DFT results

compound, symmetry, functional, magnetic moment per atom [μB per atom]
LiHgPu2O8, "Cmmm, no. 65", r2SCAN+U, 0.25